formula	symmetry	functional	result
β-tungsten silicide	-	SevenNet-l3i5 (machine-learned potential)	conventional cell volume 122.9 Å³; number of formula units Z 3
rhombohedral Lu(H2PO2)3	R-3	r2SCAN meta-GGA	unit cell volume (hexagonal axes, Z = 6) 1166 Å³
rhombohedral Fe2Ir2Pd3	R3m	DFT (PBEsol)	unit cell volume (hexagonal axes) 284.8 Å³; number of atoms in the cell 21
hexagonal CeRu3Si2	P6/mmm	r2SCAN meta-GGA	unit cell volume 97.62 Å³; number of formula units Z 1
hexagonal GeSi8C9	P63cm	r2SCAN+rVV10	volume of the unit cell 376.9 Å³; number of formula units Z 2
CdMoTeO6	P-421m	DFT (PBEsol)	unit cell volume (18 atoms) 249.5 Å³
cubic IrCuAl	F-43m	DFT (PBE)	volume of the conventional unit cell 185.1 Å³; number of atoms in the cell 12; volume per atom 15.43 Å³
orthorhombic AlHSe	P212121	r2SCAN+rVV10	unit cell volume (12 atoms) 196.4 Å³
rhombohedral chromium(IV) oxide	R3m	rev-vdW-DF2	conventional cell volume (hexagonal axes) 86.38 Å³; number of formula units Z 3
triclinic Co2AsO3(AsO4)	P1	r2SCAN+U	unit cell volume 145.1 Å³; number of atoms in the cell 11
tetragonal UAsS	I4/mmm	N12	unit cell volume 229.9 Å³; number of atoms in the cell 12
orthorhombic Sr3Al2P4	Pnnm	r2SCAN+rVV10	unit cell volume 450.2 Å³; number of atoms in the cell 18
orthorhombic In5Ge	Cmmm	r2SCAN meta-GGA	unit cell volume 305.6 Å³; number of formula units Z 2
tetragonal Y5Co2Sn	I4/mcm	r2SCAN meta-GGA	volume of the conventional unit cell (Z = 4) 809.9 Å³
NiMn5N5	C2/m	r2SCAN meta-GGA	conventional cell volume 211.4 Å³; number of atoms in the cell 22
Ag6BiPS6	R3	DFT (PBEsol)	unit cell volume (hexagonal axes) 880.0 Å³; number of formula units Z 3; volume per atom 20.95 Å³